Computed values

phosphorene on MoSe2 was studied in HSE06 with r2SCAN's spin-orbit shift, where its calculated energy gap of MoSe2 equals 1.79 eV and its calculated energy gap of phosphorene equals 1.55 eV.
monoclinic CeAgF5 (C2/c) was studied in r2SCAN, where its Ce–F nearest-neighbor distance equals 2.12 angstrom and its Ag–F nearest-neighbor distance equals 2.25 angstrom.